SrMgZn₂H₈ (strontium magnesium zinc hydride) [#65]; HSE06; cell volume (Z = 2) 268.1 Å³
AlCl₈P [#216]; r2SCAN+D4; unit cell volume (40 atoms) 1154 Å³; volume per atom 28.84 Å³
K₃CeSc₃Se₈ (potassium cerium scandium selenide) [#166]; r2SCAN+rVV10; cell volume V (hexagonal axes) 1255 Å³; number of formula units Z 3; volume per atom 27.89 Å³
AsGa₄N₃ [#156]; LDA; volume of the unit cell 108.2 Å³; number of formula units Z 1
Br₇K₃Si [#127]; SevenNet-l3i5 (machine-learned potential); cell volume V (22 atoms) 767.1 Å³; volume per atom 34.87 Å³
BLiSe₂ [#122]; r2SCAN; cell volume V 284.3 Å³; number of formula units Z 4; volume per atom 17.77 Å³
V₃Cr intermetallic [#71]; r2SCAN; unit cell volume (Z = 2) 101.8 Å³
Cu₃HfTa₃O₁₁ (copper hafnium tantalum oxide) [#15]; r2SCAN+U; conventional cell volume 857.5 Å³; number of atoms in the cell 72; volume per atom 11.91 Å³
HfNb₆Mo₂ intermetallic [#12]; r2SCAN; cell volume V (18 atoms) 320.8 Å³; volume per atom 17.82 Å³
TlCdInBr₆ (thallium cadmium indium bromide) [#149]; PBEsol; volume of the unit cell 303.2 Å³; number of atoms in the cell 9; volume per atom 33.69 Å³
MnP-type PtSi; r2SCAN+rVV10; volume of the conventional unit cell 119.6 Å³; number of atoms in the cell 8
Sr2HfZrO6 [I4/m]; SevenNet-0 (machine-learned potential); unit cell volume 283.1 Å³; number of formula units Z 2